Simulation summary

[SevenNet-0 (machine-learned potential)] Co2NiMgC (P4/mmm): highest zone-centre vibration of the computed cell = 519.8 cm⁻¹, energy of mixing from Co3MgC and Ni3MgC in the Pm-3m structure = 15.28 meV/atom
[SevenNet-l3i5+D3(BJ) (machine-learned potential)] orthorhombic GeSSe (Cmmm, orthorhombic) (remark: doubtful: it relaxed to a cell whose proportions differ from the given one's by over 8%): highest zone-centre vibration of the computed cell = 400.7 cm⁻¹
[optPBE-vdW] LaCl (C2/m) (remark: doubtful: this method may have relaxed the cell to another structure than the given one): highest zone-centre vibration of the computed cell = 228.3 cm⁻¹
[HSE] rhombohedral La₃Au₃Sb₂AsH₃ (R3, rhombohedral): highest zone-centre vibration of the computed cell = 1326 cm⁻¹, energy of mixing from LaAuAsH and LaAuSbH in the P3m1 structure = 2.065 meV/atom
[LDA] cubic Nb₃Pd (Pm-3n, cubic): highest zone-centre vibration of the computed cell = 251.7 cm⁻¹, Poisson's ratio (Hill average) = 0.336, longitudinal speed of sound in a polycrystal = 5.766 km/s, transverse speed of sound in a polycrystal = 2.865 km/s, elastic Debye temperature = 375.9 K
[PET-OMAD-S (machine-learned potential)] cubic Hf₃Au (Pm-3n, cubic): highest zone-centre vibration of the computed cell = 196.4 cm⁻¹
[SevenNet-l3i5 (machine-learned potential)] triclinic Ti₂IrAl₂ (P-1, triclinic) (remark: doubtful: it relaxed to a cell whose proportions differ from the given one's by over 8%): highest zone-centre vibration of the computed cell = 414.2 cm⁻¹
[r²SCAN] CuHg2GaSeS3 (P1): highest zone-centre vibration of the computed cell = 332.5 cm⁻¹, energy of mixing from CuHg2GaSe4 and CuHg2GaS4 in the I-4 structure = 2.537 meV/atom
[GGA-PBEsol] fluorite-type platinum dialuminide: highest zone-centre vibration of the computed cell = 323.7 cm⁻¹
[MACE-MPA-0 (machine-learned potential)] Nb4CuAl (I422): highest zone-centre vibration of the computed cell = 327.7 cm⁻¹
[HSE] rhombohedral NiZrO₃ (R-3, rhombohedral): highest zone-centre vibration of the computed cell = 672.7 cm⁻¹, largest spin moment on one atom = 1.756 μB
[r²SCAN+D3(BJ)] monoclinic As₃PTe₆ (Pm, monoclinic) (remark: doubtful: the cells may differ in a second way, such as a distortion that only some of them made, so their differences needn't come from the stated change): highest zone-centre vibration of the computed cell = 266.5 cm⁻¹
[SevenNet-l3i5 (machine-learned potential)] monoclinic Sn₂Bi₂Te₂S₃ (Cm, monoclinic): highest zone-centre vibration of the computed cell = 211.8 cm⁻¹
[LDA] triclinic Hg₃Sb₂BrCl (P1, triclinic): highest zone-centre vibration of the computed cell = 262.5 cm⁻¹
[rev-vdW-DF2] AlB2-type BaGa₂ (P6/mmm, hexagonal) (remark: doubtful: the pseudopotential, basis or grid may have caused an error): highest zone-centre vibration of the computed cell = 222.0 cm⁻¹
[PET-OMAD-S (machine-learned potential)] monoclinic Hf₃ZrPb₈ (Cm, monoclinic): highest zone-centre vibration of the computed cell = 142.4 cm⁻¹, energy of mixing from ZrPb2 and HfPb2 in the Cmcm structure = 0.531 meV/atom
[GGA-PBEsol] monoclinic Ba₂PdPtTe₂ (Pc, monoclinic): highest zone-centre vibration of the computed cell = 173.5 cm⁻¹, energy of mixing from BaPdTe and BaPtTe in the I41md structure = 0.694 meV/atom
[AM05+U] BeZn3S4 (P-43m): highest zone-centre vibration of the computed cell = 507.6 cm⁻¹, Poisson's ratio (Hill average) = 0.274, longitudinal speed of sound in a polycrystal = 5.897 km/s, transverse speed of sound in a polycrystal = 3.288 km/s, elastic Debye temperature = 420.9 K
[PET-OMat-S (machine-learned potential)] KLi2As (Pmmn): highest zone-centre vibration of the computed cell = 426.2 cm⁻¹
[GGA-PBEsol] orthorhombic Mg₂ZnS₂Te (Cmc2₁, orthorhombic): highest zone-centre vibration of the computed cell = 335.6 cm⁻¹
[HSE] hexagonal NaAgC₂ (P-6m2, hexagonal): highest zone-centre vibration of the computed cell = 2044 cm⁻¹
[HSE] cubic Cs₃KH₄ (Pm-3m, cubic): highest zone-centre vibration of the computed cell = 545.3 cm⁻¹, Poisson's ratio (Hill average) = 0.206, longitudinal speed of sound in a polycrystal = 2.620 km/s, transverse speed of sound in a polycrystal = 1.594 km/s, elastic Debye temperature = 167.2 K
[GGA-PBEsol] monoclinic Ba₂Ca₄Se₅S (C2, monoclinic): highest zone-centre vibration of the computed cell = 219.1 cm⁻¹, hole mass (harmonic mean over directions) = 0.418 m_e